Computed values

r2SCAN+rVV10 run on hexagonal ordered W0.25Mo0.75Se0.5S1.5 (space group #187), 300 K finished: wavenumber below which vibrational modes carry 50% of the heat current = 99 cm^-1, wavenumber below which vibrational modes carry 90% of the heat current = 149 cm^-1